Calculated properties

## monoclinic Zr4N3 (space group C2/m, #12)
PBEsol results
unit-cell volume (Z = 2): 189.5 Å³

## triclinic C10H8BCl2N2 (space group P-1, #2)
rVV10 results
unit cell volume: 498.1 Å³
number of formula units Z: 2
volume per atom: 10.83 Å³

## trigonal InB2PAs2 (space group P3m1, #156)
MACE-MPA-0 (machine-learned potential) results
unit cell volume: 103.2 Å³
number of atoms in the cell: 6

## tetragonal ZnAg2TiS4 (space group I-4, #82)
MACE-MPA-0 (machine-learned potential) results
volume of the conventional unit cell: 362.6 Å³
number of atoms in the cell: 16

## hexagonal BaMo3Se3 (space group P63/m, #176)
r²SCAN results
unit cell volume: 318.1 Å³
number of atoms in the cell: 14

## tetragonal KCu3O4 (space group P4/mmm, #123)
r2SCAN+U+rVV10 results
volume of the unit cell (8 atoms): 110.5 Å³

## URhSb (space group F-43m)
LDA results
unit-cell volume: 266.0 Å³
number of formula units Z: 4

## rhombohedral silver metavanadate (AgVO3) (space group R-3, #148)
PBEsol results
cell volume V (hexagonal axes): 347.4 Å³
number of atoms in the cell: 30

## rhombohedral Ta4CrC5 (space group R-3m, #166)
PBEsol results
unit cell volume (hexagonal axes): 314.8 Å³
number of atoms in the cell: 30

## trigonal Sr7Mg16CdP16 (space group P-3m1, #164)
PBEsol results
unit-cell volume (Z = 1): 896.4 Å³

## orthorhombic Cs2CdGe3Se8 (space group P212121, #19)
revPBE+D3 results
unit cell volume: 1696 Å³
number of atoms in the cell: 56

## tetragonal HfRu2Sb (space group P4/mmm, #123)
PET-MAD-S 1.6 (machine-learned potential) results
unit cell volume (Z = 1): 66.58 Å³

## Tl4BS3I (space group Cm)
r²SCAN results
unit cell volume: 555.1 Å³
number of formula units Z: 2
volume per atom: 30.84 Å³

## tetragonal CuC4N6 (space group P42/mnm, #136)
r2SCAN+rVV10 results
conventional cell volume (22 atoms): 327.4 Å³
volume per atom: 14.88 Å³

## orthorhombic SnSi3 (space group Pmmn, #59)
WC results
volume of the unit cell (8 atoms): 189.0 Å³
volume per atom: 23.62 Å³

## hexagonal Ti6SnTe2 (space group P-62m, #189)
PET-OMat-S (machine-learned potential) results
conventional cell volume (9 atoms): 171.1 Å³

## triclinic LiC2HO2 (space group P-1, #2)
r²SCAN results
unit-cell volume: 116.8 Å³
number of atoms in the cell: 12
volume per atom: 9.731 Å³

## tetragonal Rb2ZnCo2Se4 (space group P42/nnm, #134)
r²SCAN results
cell volume (Z = 2): 466.9 Å³

## tetragonal Au3Hg4 (space group I4/mmm, #139)
PET-OMat-S (machine-learned potential) results
conventional cell volume: 303.8 Å³
number of atoms in the cell: 14
volume per atom: 21.70 Å³

## cubic AgCdIrH6 (space group F-43m, #216)
HSE06 results
unit cell volume (36 atoms): 334.7 Å³
volume per atom: 9.297 Å³

## zinc-blende SiGe
GFN1-xTB (tight binding) results
unit cell volume (8 atoms): 185.2 Å³
volume per atom: 23.15 Å³

## trigonal Li2Cu3Al (space group P-3m1, #164)
r²SCAN results
volume of the conventional unit cell (6 atoms): 74.10 Å³

## cubic InGa (space group Fd-3m, #227)
LDA results
unit-cell volume (16 atoms): 339.7 Å³

## orthorhombic LuBiSnO6 (space group Pna21, #33)
r2SCAN+rVV10 results
volume of the unit cell: 454.7 Å³
number of atoms in the cell: 36

## γ-molybdenum monocarbide
r²SCAN results
unit cell volume (2 atoms): 20.68 Å³

## monoclinic CsGaTe2 (space group C2/c, #15)
vdW-DF3-opt2 results
cell volume V (Z = 4): 627.9 Å³
volume per atom: 39.25 Å³

## tetragonal Sr2HfSnO6 (space group P4/mmm, #123)
SevenNet-0 (machine-learned potential) results
cell volume V (Z = 1): 140.5 Å³

## Sb2OS2 (space group P-1)
HSE06+D3 results
cell volume V: 413.2 Å³
number of formula units Z: 4

## monoclinic NaLiHg2I6 (space group Cm, #8)
r2SCAN+SOC results
unit cell volume: 768.1 Å³
number of formula units Z: 2

## orthorhombic silica (SiO2) (space group Pna21, #33)
PBE+D3(BJ) results
unit-cell volume: 173.3 Å³
number of atoms in the cell: 12

## tetragonal TiNiIr2 (space group P4/mmm, #123)
r²SCAN results
unit-cell volume: 53.52 Å³
number of atoms in the cell: 4

## trigonal Ni2Ga2Si (space group P-3m1, #164)
PET-OMat-S (machine-learned potential) results
cell volume (Z = 1): 67.32 Å³